DFT results

V$_{3}$Zn$_{2}$O$_{8}$ [C2/m, #12] was studied in r²SCAN+U shifted to the HSE06 gap, where its n(0) equals 2.30, its ε$_{∞}$ equals 5.28, its n at 589 nm equals 2.43, its Δn (long-wavelength limit) equals 0.348, its optical birefringence at 589 nm equals 0.443 and its direct-transition absorption onset at α = 1 × 10⁴ cm⁻¹ equals 2.65 eV.
Within r²SCAN+rVV10, BiClF$_{2}$ [Cmcm, #63] is found to have an energy separation between the two highest valence bands of 0.00 eV.
the RuAl(110)/ZrSiO$_{4}$(100) interface was studied in r²SCAN+rVV10 (remark: this method failed its lab check), where its work of separation (WoS) equals 1.03 J/m2, its min(W$_{sep}$, 2γ_metal) equals 1.03 J/m2 and its equilibrium contact angle equals 128 °.
Within r²SCAN+rVV10 with HSE06 band edges, N replacing Te in ZnCd$_{2}$Te$_{3}$ [Cc, #9] (4a site, fractional coordinates 0.12, 0.43, 0.36, growth limit where the defect forms most readily) is found to have an E$_{f}$(q = +1, E$_{F}$ = E$_{VBM}$) of 3.98 eV, an E$_{f}$(q = 0, E$_{F}$ = E$_{VBM}$) of 3.21 eV and an E$_{f}$(q = -1, E$_{F}$ = E$_{VBM}$) of 3.27 eV.